Calculated properties

Formula  System  Functional  Energy given off on taking up H2O [eV per molecule]  Mass that the first step takes up as H2O [%]
double perovskite Ba₂NaIO₆  species: H2O  r²SCAN  0.65  0.0